Simulation summary

Crystal & Space group & Theory & Result \\
\hline
Zn$_3$S$_2$Se & P31m & Stillinger-Weber (force field) & volume of the unit cell (Z = 2) 252.0 Å³ \\
Mg$_3$Hf$_2$Ru & P4/mmm & r2SCAN & cell volume (Z = 1) 121.7 Å³ \\